Calculated properties

FeCo<sub>2</sub>Pt intermetallic [C2/m] | GGA-PBEsol | volume of the unit cell (8 atoms) 97.95 Å³
Sr<sub>2</sub>AlNbO<sub>6</sub> (strontium aluminum niobate) [Fm-3m] | SevenNet-l3i5 (machine-learned potential) | volume of the unit cell (Z = 4) 489.5 Å³
V<sub>5</sub>CoGa<sub>4</sub> intermetallic [P4/m] | r²SCAN | cell volume V 135.8 Å³ | number of formula units Z 1
wurtzite SiGe [P63mc] | DFT-LDA | unit cell volume (4 atoms) 83.64 Å³
barium cadmium tin arsenide Ba<sub>4</sub>CdSnAs<sub>4</sub> [Cm] | GGA-PBEsol | unit cell volume (Z = 2) 641.1 Å³
rutile iridium oxide | r²SCAN | cell volume V (Z = 2) 63.66 Å³
In<sub>2</sub>S<sub>2</sub>Se [I4<sub>1</sub>md] | r2SCAN+rVV10 | unit-cell volume (20 atoms) 603.2 Å³ | volume per atom 30.16 Å³
BaGa<sub>3</sub> intermetallic [P6<sub>3</sub>/mmc] | GGA-PBEsol | cell volume (8 atoms) 199.7 Å³ | volume per atom 24.96 Å³
yttrium scandium sulfide YSc<sub>3</sub>S<sub>8</sub> [P1] | r²SCAN | cell volume 246.1 Å³ | number of formula units Z 1
Al<sub>3</sub>As<sub>2</sub>PS<sub>3</sub>Zn<sub>3</sub> [Cm] | r²SCAN | volume of the conventional unit cell (24 atoms) 499.4 Å³
VO2 [P6122] | r2SCAN+U | conventional cell volume 436.5 Å³ | number of formula units Z 6 | volume per atom 24.25 Å³
Mg<sub>6</sub>AuIn<sub>3</sub> intermetallic [P4/mmm] | r²SCAN | unit cell volume 218.3 Å³ | number of atoms in the cell 10
CoAl3 [Pm-3m] | GGA-PBEsol | conventional cell volume 53.49 Å³ | number of atoms in the cell 4
BiF<sub>3</sub> (bismuth trifluoride) [Cmcm] | HSE | unit cell volume (Z = 4) 224.3 Å³
Zr2TaC3 [I4/mmm] | GGA-PBE | volume of the conventional unit cell (Z = 2) 148.5 Å³
cadmium aluminum selenide Cd<sub>3</sub>Al<sub>2</sub>Se<sub>6</sub> [R3] | r²SCAN | cell volume (hexagonal axes, 33 atoms) 915.4 Å³